First-principles data

[DFT-r2SCAN] Zr₄PtN₂ (Cmcm): Fermi-level density of states g(EF) in the presence of SOC = 0.48 per eV per atom, spin-orbit-corrected cohesive energy E_coh = 6.79 eV per atom
[r²SCAN+rVV10] K₅Pb₂S₅ (C2/m): Fermi-level density of states g(EF) in the presence of SOC = 0.19 per eV per atom
[DFT-r2SCAN] Hf₂TiNi₂Pd₂As₄ (Pm): Fermi-level density of states g(EF) in the presence of SOC = 0.18 per eV per atom
[DFT-r2SCAN] CoRhIrPt (P4mm): Fermi-level density of states g(EF) in the presence of SOC = 1.05 per eV per atom, spin-orbit-corrected cohesive energy E_coh = 5.39 eV per atom
[DFT-r2SCAN] La₉B₃C₆I₅ (Pmmn): Fermi-level density of states g(EF) in the presence of SOC = 0.43 per eV per atom
[DFT-r2SCAN] Ce₂Ir₂Pb (P4/mbm): Fermi-level density of states g(EF) in the presence of SOC = 0.88 per eV per atom
[DFT-r2SCAN] Mg₂Ag₃Au₂ (C2/m): Fermi-level density of states g(EF) in the presence of SOC = 0.25 per eV per atom
[DFT-r2SCAN] Co₂Pd₉Pt (P4/mmm): Fermi-level density of states g(EF) in the presence of SOC = 1.01 per eV per atom